First-principles data

At the HSE06 with spin–orbit coupling level, orthorhombic hafnium cobalt arsenide HfCoAs (space group Pnma) shows a undoped Seebeck coefficient (300 K) of -39 μV/K, a undoped Seebeck coefficient (600 K) of -47 μV/K and a undoped Seebeck coefficient (900 K) of -49 μV/K.